Simulation summary

Formula	Symmetry	Theory	Result
SrZn$_2$F$_6$	P-31m	HSE	theoretical minimum vertical gap between the valence and conduction bands 7.36 eV; bandgap calculated with spin–orbit coupling (SOC) 7.12 eV
Cs2CeSc2Se6	C2/m	HSE	theoretical minimum vertical gap between the valence and conduction bands 2.03 eV; bandgap calculated with spin–orbit coupling (SOC) 1.75 eV; theoretical SOC-corrected minimum direct gap 1.84 eV